Computed values

Crystal	Symmetry	Functional	Result
Rb3NbTe3Se	R3m	r2SCAN+rVV10	unit cell volume (hexagonal axes, 24 atoms) 966.7 Å³
BaSr2Ca4	P3m1	DFT (r2SCAN)	unit cell volume (Z = 1) 347.3 Å³; volume per atom 49.62 Å³
RuWO5	#38	DFT (PBEsol)	cell volume 179.4 Å³; number of atoms in the cell 14; volume per atom 12.81 Å³
La3Mn2Os3O14	#5	r2SCAN+U	volume of the unit cell (44 atoms) 567.6 Å³; volume per atom 12.90 Å³
TiNbN2	#123	DFT (PBE)	volume of the unit cell (Z = 1) 41.56 Å³
Ba2CaF6	#139	DFT (r2SCAN)	volume of the conventional unit cell 302.8 Å³; number of atoms in the cell 18
graphite (C)	P63/mmc	BEEF-vdW	unit cell volume 38.96 Å³; number of atoms in the cell 4; volume per atom 9.740 Å³
LaYRu4Si4	#65	PET-OMAD-S (machine-learned potential)	cell volume (20 atoms) 335.3 Å³